MACE-MPA-0 (machine-learned potential) run on NaLiCoSnO₄ (space group P2/m) (remark: doubtful: the cell and its end members may not have kept one structure) finished: energy relative to the composition-weighted average of Na₂CoSnO₄ and Li₂CoSnO₄ in their P2/m forms = 33.24 meV/atom